crystal; symmetry; case; theory; remark; result
CdNi4Lu; F-43m; -; r²SCAN; -; "plasma energy 3.8 eV; root mean square Fermi speed 0.34 ×10⁶ m/s; states of both spins at Fermi level 0.65 per eV per atom; electron phonon coupling lambda 0.14; transport electron phonon coupling 0.15; phonon energy below which half of the transport coupling lies 19 meV"
amorphous Ni61Au22B17; -; -; r²SCAN; "a learned potential made the glass; the alloy has partly unmixed"; density 11.6 g/cm³
Th16CoNi14CuN32; I4; -; r²SCAN; the magnetic order is undecided; magnetic moment 0.04 μB per atom
Cd5Se4S; P3m1; (11-20) surface; r2SCAN+rVV10; -; surface ionization energy 6.08 eV